DFT results

Q: What does the RPA on formation and cohesion (on r²SCAN's orbitals) give for orthorhombic CuGaSnS₄ in Imma (remark: from white Sn)?
A: The formation energy by the RPA is -0.61 eV per atom.

Task: estimate the the RPA on formation and cohesion (on r²SCAN's orbitals) result for orthorhombic La₂NiIr₂ in Cmce.
Answer: formation energy by the RPA -0.53 eV per atom

Q: What does the RPA on formation and cohesion (on r²SCAN's orbitals) give for alpha-PbO2-type CaCl₂?
A: The formation energy by the RPA is -2.73 eV per atom and the cohesive energy by the RPA is 4.02 eV per atom.
Experimentally, CaCl2 (Pnnm) has a formation enthalpy of -795 kJ/mol (298.15 K) and a cohesive energy of 1217.4 kJ/mol (298 K, enthalpy of atomisation at 298.15 K).

Task: estimate the the RPA on formation and cohesion (on r²SCAN's orbitals) result for rhombohedral Al₃Si₂P₃ in R3m.
Answer: formation energy by the RPA -0.44 eV per atom and cohesive energy by the RPA 4.02 eV per atom